Simulation summary

Formula	Symmetry	Theory	Result
YSi3	I4/mmm	DFT (r2SCAN)	1D u_rms(Y) at 298 K 0.082 Å; 1D u_rms(Si) at 298 K 0.087 Å
TaSr3As3O	Pnma, No. 62	r2SCAN+rVV10	1D u_rms(Sr) at 298 K 0.102 Å; 1D u_rms(Ta) at 298 K 0.081 Å; 1D u_rms(As) at 298 K 0.102 Å; 1D u_rms(O) at 298 K 0.096 Å
K2P2O5F2	C2/c, No. 15	DFT (r2SCAN)	1D u_rms(K) at 298 K 0.161 Å; 1D u_rms(P) at 298 K 0.141 Å; 1D u_rms(O) at 298 K 0.168 Å; 1D u_rms(F) at 298 K 0.195 Å
marcasite-type osmium diphosphide	Pnnm, No. 58	DFT (r2SCAN)	1D u_rms(Os) at 298 K 0.043 Å; 1D u_rms(P) at 298 K 0.054 Å